Computed values

Task: estimate the r²SCAN result for CaCu2 in Imma, orthorhombic.
Answer: reflectivity for light of wavelength 450 nm 54 %, reflectivity for light of wavelength 550 nm 67 %, reflectivity for light of wavelength 633 nm 65 % and reflectivity for light of wavelength 650 nm 65 %

Q: What does r²SCAN give for Ti4RhIr in C2/m, monoclinic?
A: The reflectivity for light of wavelength 450 nm is 56 %, the reflectivity for light of wavelength 550 nm is 62 %, the reflectivity for light of wavelength 633 nm is 59 % and the reflectivity for light of wavelength 650 nm is 58 %.

Q: What does r²SCAN give for Sr2Pt3CuSb4 in P-4m2?
A: The reflectivity for light of wavelength 450 nm is 38 %, the reflectivity for light of wavelength 550 nm is 38 %, the reflectivity for light of wavelength 633 nm is 47 % and the reflectivity for light of wavelength 650 nm is 50 %.

Q: What does r2SCAN+U+rVV10 give for Cs2TlCu2Cl6 in C2/m, monoclinic?
A: The reflectivity for light of wavelength 450 nm is 8 %, the reflectivity for light of wavelength 550 nm is 5 %, the reflectivity for light of wavelength 633 nm is 8 % and the reflectivity for light of wavelength 650 nm is 8 %.

Task: estimate the r²SCAN result for LaScS2 in R-3m, rhombohedral.
Answer: reflectivity for light of wavelength 450 nm 13 %, reflectivity for light of wavelength 550 nm 42 %, reflectivity for light of wavelength 633 nm 69 % and reflectivity for light of wavelength 650 nm 73 %

Task: estimate the r²SCAN result for Pd5GaAl2 in Pbam, orthorhombic.
Answer: reflectivity for light of wavelength 450 nm 53 %, reflectivity for light of wavelength 550 nm 58 %, reflectivity for light of wavelength 633 nm 62 % and reflectivity for light of wavelength 650 nm 62 %

Q: What does r²SCAN give for TiMnCo2Ir2In2 in P-4m2?
A: The reflectivity for light of wavelength 450 nm is 55 %, the reflectivity for light of wavelength 550 nm is 54 %, the reflectivity for light of wavelength 633 nm is 53 % and the reflectivity for light of wavelength 650 nm is 53 %.

Q: What does r²SCAN give for Ti3NbSn2 in Cmmm, orthorhombic?
A: The reflectivity for light of wavelength 450 nm is 48 %, the reflectivity for light of wavelength 550 nm is 54 %, the reflectivity for light of wavelength 633 nm is 56 % and the reflectivity for light of wavelength 650 nm is 57 %.

Task: estimate the r²SCAN result for Ca2CoRh4B4 in Fmmm, orthorhombic.
Answer: reflectivity for light of wavelength 450 nm 47 %, reflectivity for light of wavelength 550 nm 52 %, reflectivity for light of wavelength 633 nm 54 % and reflectivity for light of wavelength 650 nm 54 %

Q: What does r2SCAN+rVV10 give for SnSbTeSe2 in P21/m?
A: The reflectivity for light of wavelength 450 nm is 50 %, the reflectivity for light of wavelength 550 nm is 45 %, the reflectivity for light of wavelength 633 nm is 43 % and the reflectivity for light of wavelength 650 nm is 43 %.

Task: estimate the r²SCAN result for BaMg4Al in Pmma.
Answer: reflectivity for light of wavelength 450 nm 73 %, reflectivity for light of wavelength 550 nm 70 %, reflectivity for light of wavelength 633 nm 67 % and reflectivity for light of wavelength 650 nm 67 %

Q: What does r²SCAN give for Y4SiCSb in Cmcm, orthorhombic?
A: The reflectivity for light of wavelength 450 nm is 37 %, the reflectivity for light of wavelength 550 nm is 41 %, the reflectivity for light of wavelength 633 nm is 39 % and the reflectivity for light of wavelength 650 nm is 39 %.

Q: What does r²SCAN give for Sc4CO3 in Pm-3m, cubic?
A: The reflectivity for light of wavelength 450 nm is 21 %, the reflectivity for light of wavelength 550 nm is 16 %, the reflectivity for light of wavelength 633 nm is 61 % and the reflectivity for light of wavelength 650 nm is 63 %.

Q: What does r²SCAN give for Ba2AuIn3Al4 in P-4m2, tetragonal?
A: The reflectivity for light of wavelength 450 nm is 59 %, the reflectivity for light of wavelength 550 nm is 59 %, the reflectivity for light of wavelength 633 nm is 59 % and the reflectivity for light of wavelength 650 nm is 59 %.

Q: What does r²SCAN give for SrCo2P4 in I4/mmm, tetragonal?
A: The reflectivity for light of wavelength 450 nm is 46 %, the reflectivity for light of wavelength 550 nm is 42 %, the reflectivity for light of wavelength 633 nm is 42 % and the reflectivity for light of wavelength 650 nm is 41 %.

Task: estimate the r²SCAN result for Ba2MgPd4Sb3 in P-4m2.
Answer: reflectivity for light of wavelength 450 nm 34 %, reflectivity for light of wavelength 550 nm 47 %, reflectivity for light of wavelength 633 nm 53 % and reflectivity for light of wavelength 650 nm 54 %